When CaZnCdWO6 [R3] is calculated with r2SCAN, the cell volume (hexagonal axes) is 378.8 Å³ and the number of formula units Z is 3.

We ran PBE+D3(BJ) on cubic BaSrMgTeO6 [F-43m] and found that its cell volume (Z = 4) is 534.6 Å³.

We ran r2SCAN on Sc3TlC [Pm-3m] and found that its cell volume (5 atoms) is 93.35 Å³.

We ran r2SCAN on Cu2Cr3TaS8 [R-3m] and found that its cell volume (hexagonal axes, Z = 3) is 739.2 Å³ and its volume per atom is 17.60 Å³.

When tetragonal Pb2HfSnO6 [P4/mmm] is calculated with PBEsol, the cell volume is 137.4 Å³ and the number of formula units Z is 1.

When orthorhombic LiGe3Te4 [Cmmm] is calculated with r2SCAN+rVV10, the cell volume is 403.2 Å³ and the number of formula units Z is 2.

When SrNiPtSi2 [I-4m2] is calculated with r2SCAN, the cell volume (10 atoms) is 175.6 Å³.

When hexagonal Au2AgSn [P-6m2] is calculated with SevenNet-l3i5 (machine-learned potential), the cell volume is 90.56 Å³ and the number of atoms in the cell is 4.

When trigonal Ba3CaIr2O8 [P-3m1] is calculated with PBEsol (remark: doubtful), the cell volume is 225.7 Å³ and the number of formula units Z is 1.

When rhombohedral ZrTi6Nb [R3m] is calculated with r2SCAN, the cell volume (hexagonal axes) is 442.6 Å³, the number of atoms in the cell is 24 and the volume per atom is 18.44 Å³.

When hexagonal CsNa2 [P63/mmc] is calculated with LDA, the cell volume is 579.6 Å³ and the number of atoms in the cell is 12.

When orthorhombic ZrSi3CGe3 [Amm2] is calculated with PET-OMAD-S (machine-learned potential), the cell volume is 258.6 Å³, the number of formula units Z is 2 and the volume per atom is 16.16 Å³.

When rhombohedral CaPbSe2 [R-3m] is calculated with PBE, the cell volume (hexagonal axes) is 341.4 Å³, the number of atoms in the cell is 12 and the volume per atom is 28.45 Å³.

We ran PET-OMat-S (machine-learned potential) on rhombohedral Sc4NiPt3Se14 [R-3m] and found that its cell volume (hexagonal axes) is 1465 Å³ and its number of atoms in the cell is 66.

We ran r2SCAN on monoclinic HfTi3Si2Ge2 [Pm] and found that its cell volume is 127.4 Å³ and its number of formula units Z is 1.

We ran r2SCAN on cubic ZrMnIr2 [Fm-3m] and found that its cell volume (Z = 4) is 257.8 Å³ and its volume per atom is 16.11 Å³.